First-principles data

[r2SCAN meta-GGA] La2PtGe3 (Fmmm, no. 69): ΔE_f = -1.1 eV per atom
[r2SCAN meta-GGA] ZnIn8Sn2 (C2/m, no. 12): ε′(633 nm) = -39, ε_2 at 633 nm = 21
[r2SCAN meta-GGA] Rb2BiMoO4(PO4) (Ibca, no. 73): average electron effective mass = 4.00 m_e
[r²SCAN+U shifted to the HSE06 gap] MnNbF6 (P-1): RI (long-wavelength limit) = 1.53, ε_inf = 2.34, refractive index n (λ = 589 nm) = 1.55, zero-frequency electronic birefringence Δn(0) = 0.018, double refraction for 589 nm light = 0.020, direct absorption edge (α = 1 μm⁻¹) = 2.42 eV